C16H11Cl2NOS (P-1) by r2SCAN+rVV10 -> shortest H–N bond length 1.03 Å, shortest C–H bond length 1.08 Å, shortest C–O bond length 1.24 Å, C–C nearest-neighbor distance 1.34 Å, shortest C–Cl bond length 1.73 Å, shortest C–S bond length 1.75 Å
SrPd2Al9 (I41/amd) by r2SCAN meta-GGA -> shortest Pd–Al bond length 2.62 Å, shortest Sr–Al bond length 3.38 Å